{"compound": "Sn₂S₃Se", "space_group": "Imm2", "method": "DFT-HSE06", "calculated smallest direct gap [eV]": 1.585}